Simulation summary

formula & symmetry & functional & phonon-limited resistivity at 300 K along the best direction, with spin-orbit coupling [μΩ cm] & ratio of the highest to the lowest resistivity by direction, with spin-orbit coupling & phonon-limited resistivity at 77 K by Ziman's formula, with spin-orbit coupling [μΩ cm] & rise of the phonon-limited resistivity with temperature at 300 K, with spin-orbit coupling [% per K] & Drude lifetime of the electrons at 300 K, with spin-orbit coupling [fs] & plasma energy in PBEsol, with spin-orbit coupling [eV] \\
\hline
ReO2 & Pbcn & DFT (PBEsol) & 21.29 & 1.50 & 1.63 & 0.478 & 23.1 & 2.96 \\